Computed values

crystal; symmetry; theory; remark; result
Al4NiFe3; P4/mmm, no. 123; DFT (r2SCAN); -; "elastic constant (C11) 302 GPa; elastic constant (C12) 20.3 GPa; elastic constant (C13) 114 GPa; elastic constant (C33) 188 GPa; elastic constant (C44) 109 GPa; elastic constant (C66) 52.9 GPa"
AuIrHfSc; P4mm, no. 99; DFT (r2SCAN); elastically unstable; "elastic constant (C11) 117 GPa; elastic constant (C12) 150 GPa; elastic constant (C13) 144 GPa; elastic constant (C33) 191 GPa; elastic constant (C44) 69.7 GPa; elastic constant (C66) 57.4 GPa"
Zn2MnSiO6H2; P21/c, no. 14; r2SCAN+U; -; elastic constant (C46) 6.9 GPa
MoP2O8; P21212, no. 18; r2SCAN+rVV10; -; "elastic constant (C11) 187 GPa; elastic constant (C12) 47.8 GPa; elastic constant (C13) 8.8 GPa; elastic constant (C22) 118 GPa; elastic constant (C23) 21.9 GPa; elastic constant (C33) 65.5 GPa"